Task: estimate the r2SCAN result for LaScMgGa [No. 216].
Answer: convex hull distance ΔE_hull 120 meV per atom, cohesive energy of the solid 3.46 eV atom⁻¹, DOS at the Fermi level 0.69 per eV per atom, bare linear specific-heat coefficient γ_b 6.48 mJ/(mol K²) and crystallographic density D_x 4.73 g/cc

Task: estimate the r2SCAN result for ZrCu2Zn20 [No. 227].
Answer: convex hull distance ΔE_hull 0.0 meV per atom, cohesive energy of the solid 1.99 eV atom⁻¹, DOS at the Fermi level 0.30 per eV per atom, bare linear specific-heat coefficient γ_b 16.3 mJ/(mol K²) and crystallographic density D_x 7.73 g/cc

Q: What does r2SCAN give for MgAu2 [No. 12]?
A: The convex hull distance ΔE_hull is 18 meV per atom, the cohesive energy of the solid is 3.31 eV atom⁻¹, the DOS at the Fermi level is 0.29 per eV per atom, the bare linear specific-heat coefficient γ_b is 2.04 mJ/(mol K²), the crystallographic density D_x is 13.27 g/cc and the formation energy per atom including spin-orbit coupling is -0.466 eV atom⁻¹.

Task: estimate the r2SCAN result for TiVMoMn [No. 99].
Answer: convex hull distance ΔE_hull 74 meV per atom, cohesive energy of the solid 4.65 eV atom⁻¹, DOS at the Fermi level 1.16 per eV per atom, bare linear specific-heat coefficient γ_b 10.96 mJ/(mol K²) and crystallographic density D_x 7.04 g/cc

Q: What does r2SCAN give for Ca3Cu2Ga3 [Cmcm]?
A: The convex hull distance ΔE_hull is 20 meV per atom, the cohesive energy of the solid is 3.22 eV atom⁻¹, the DOS at the Fermi level is 0.56 per eV per atom, the bare linear specific-heat coefficient γ_b is 10.64 mJ/(mol K²) and the crystallographic density D_x is 4.52 g/cc.

Task: estimate the r2SCAN result for Ni5CuAl6 [Cmmm].
Answer: convex hull distance ΔE_hull 6 meV per atom, cohesive energy of the solid 4.67 eV atom⁻¹, DOS at the Fermi level 0.33 per eV per atom, bare linear specific-heat coefficient γ_b 9.4 mJ/(mol K²) and crystallographic density D_x 6.03 g/cc

Task: estimate the r2SCAN+rVV10 result for YIn2Bi [No. 123].
Answer: convex hull distance ΔE_hull 95 meV per atom, cohesive energy of the solid 3.52 eV atom⁻¹, DOS at the Fermi level 0.43 per eV per atom, bare linear specific-heat coefficient γ_b 4.00 mJ/(mol K²), crystallographic density D_x 8.34 g/cc and formation energy per atom including spin-orbit coupling -0.465 eV atom⁻¹

Q: What does r2SCAN give for ScZrNS [No. 160]?
A: The convex hull distance ΔE_hull is 103 meV per atom, the cohesive energy of the solid is 6.31 eV atom⁻¹, the DOS at the Fermi level is 0.15 per eV per atom, the bare linear specific-heat coefficient γ_b is 1.44 mJ/(mol K²) and the crystallographic density D_x is 5.14 g/cc.